Computed values

According to r2SCAN+rVV10, amorphous In–Al–O (26.8 at.% In, 13.2 at.% Al and 60 at.% O) (remark: a learned potential made the glass) has a harmonic vibrational heat capacity per unit mass at 100 K of 0.176 J/(g K), a harmonic vibrational heat capacity per unit mass at 150 K of 0.262 J/(g K), a harmonic vibrational heat capacity per unit mass at 200 K of 0.331 J/(g K), a harmonic vibrational heat capacity per unit mass at 250 K of 0.384 J/(g K), a harmonic vibrational heat capacity per unit mass at 300 K of 0.423 J/(g K) and a harmonic vibrational heat capacity per unit mass at 400 K of 0.474 J/(g K). According to r2SCAN+rVV10, MnSiS4 in C2/m has a second-order elastic constant C46 of -27.2 GPa. According to DFT-r2SCAN, Pb3SnTe4 in C2/m (ε_biax = +1% in the (001) plane) has a lattice parameter along the a axis of 15.39 Å, a length of lattice vector b of 4.638 Å, a unit cell dimension c of 7.897 Å, a crystal density of 7.476 g/cm^3, an avg. NN distance rNN of 3.232 Å and a shortest center-to-vertex distance in the Te coordination polyhedron of 3.209 Å. According to DFT-r2SCAN, Ta2Te in P4/nmm has a superconducting energy gap of 2.0 meV, a relative spread of the superconducting gap of 42 %, a London length λL of 130 nm, a coherence length of 9.1 nm, a renormalized Sommerfeld coefficient γ0(1 + λep) of 16 mJ/(K² mol of formula units) and a D(EF) including both spins of 0.99 per eV per atom. At the r2SCAN+rVV10 level, P63/mmc WB2(0001) on Fd-3m Si(111) shows a minimum interfacial distance of 2.47 Å. At the DFT-r2SCAN level, Rb4SeSO6 in P3m1 shows an electron effective mass m* of 2.30 mₑ. According to r2SCAN+U, Sr2NiTiO6 in Fm-3m has a frequency of the uppermost O NQR line of 2.35 MHz. According to r2SCAN+rVV10, Sr2Pt4InBi3 in P-4m2 has a hyperbolic bandwidth of 0.00 eV and an absorptive part ε2 of the interband dielectric function averaged from 800 to 2500 nm of 29. According to DFT-HSE06, ScMnPb in P63/mmc (remark: doubtful) has a lowest zone-center optical phonon frequency (negative if imaginary) of 47.62 cm^-1. At the optB88-vdW level, SrW4O12 in Im-3m shows a D(E) averaged from about 0.4 eV below to about 0.4 eV above EF of 0.142 states/eV per atom. At the MS-PBEl level, CaFeO4 (calcium ferrate(VI)) in I41/a shows an electron effective mass m* of 2.74 mₑ. According to r2SCAN+U, CrTiO3(OH) in Pmc21 has a crystal density of 4.04 g/cm^3 and an E_compound − E_competing phases of 15 meV/atom.